Calculated properties

Compound  Space group  Method  Remark  Net magnetic moment [μB per formula unit]
fcc CoH  -  PBE  other calculations of this phase find no net moment  1.3
wurtzite ZnSe  -  PBE  -  0.00
CsTl₂MnS₄  Amm2, no. 38  PBE  -  2.0
SbH₃  P2₁3, no. 198  r2SCAN+D4  -  0.00
Ba₃GdScS₆  R3̄c, no. 167  r2SCAN+rVV10  -  7.00
La₂CdMnO₆  R3̄, no. 148  PBE+U  another spin order may be lower  3.0
CdTa₃S₆  P6₃22, no. 182  r2SCAN  -  0.00
Fe₇Ga  I4/mmm, no. 139  r2SCAN  -  17.80
Na2Mg5Al18O32F2  R3m  r2SCAN  -  0.00
Ta₃S₂  Aem2, no. 39  r2SCAN  -  0.00
Ag₂SbSe₃  Pnma, no. 62  r2SCAN+rVV10  -  0.00
TlNbF₆  Fm3̄m, no. 225  r2SCAN+U  -  0.00
Mg₃Sn₂P₄Te  P1, no. 1  r2SCAN  -  0.00
Ca2MgV4Si8O22F2  C2/m  r2SCAN+U  -  0.00
GaAlSb₂  P4̄m2, no. 115  HSE06+D3  -  0.00
Zn₂InPN₄  Pmn2₁, no. 31  r2SCAN+rVV10  -  0.00